First-principles data

Crystal & Space group & Method & Result \\
\hline
rhombohedral Sr3Rh2Zn & R-3c & r2SCAN & energy above hull (E_hull) 42 meV atom⁻¹; E_coh 3.25 eV per atom; total density of states (TDOS) at EF 0.33 per eV per atom; bare linear specific-heat coefficient γb 4.62 mJ/(mol K²); density 5.34 g/cm³ \\
triclinic C8H8N2Na2O14U & P-1 & r2SCAN+U & vibrational contribution to the entropy at 50 K 49 J/(mol K); vibrational contribution to the entropy at 100 K 158 J/(mol K); vibrational contribution to the entropy at 200 K 368 J/(mol K); vibrational contribution to the entropy at 298 K 539 J/(mol K); vibrational contribution to the entropy at 600 K 934 J/(mol K); vibrational contribution to the entropy at 1000 K 1292 J/(mol K) \\